DFT results

| formula | space group | functional | remark | result |
|---|---|---|---|---|
| a-GeSiSbTe (atomic ratio Ge:Si:Sb:Te = 20:14:20:46) | - | r2SCAN+rVV10 | a learned potential made the glass | mass per unit volume 5.215 g/cm³; Young's modulus 24.485 GPa; average coordination number 2.920; mean nearest-neighbour bond distance 2.672 Å; formation energy relative to the pure elements 0.061 eV atom⁻¹ |
| In4Al2N3Sb3 | #156 | r²SCAN | - | crystal density 5.657 g/cm³; average nearest-neighbor distance ⟨dNN⟩ 2.286 Å; lattice parameter a 3.931 Å; c 20.20 Å; N-site bond length averaged over the 4 nearest neighbours 2.264 Å |